First-principles data

Crystal  Space group  Theory  M_tot per f.u. [μB]
YInF6  P2_1/m  r2SCAN+rVV10  0.00
RbLuFeS3  P2_1/m  r2SCAN+rVV10  0.00
CsPbTaO5  C2/m  DFT (r2SCAN)  0.00
CaAl2SiN4  I-42m  DFT (r2SCAN)  0.00
Cs2AlVF6  I4/mmm  DFT (r2SCAN)  4.0
Sr8Ti8N15  P-4m2  DFT (r2SCAN)  0.00
MgFeIr2  Fm-3m  MVS  4.16
CsAg4I5  P2_13  r2SCAN+rVV10  0.00
MoMn2Ge5  P-4n2  DFT (r2SCAN)  2.0
MnAlSi  P4/nmm  optB86b-vdW  1.59
La3Cu3BiSb3  R3m  DFT (r2SCAN)  0.00
LaGaO2  C2/m  DFT (r2SCAN)  0.00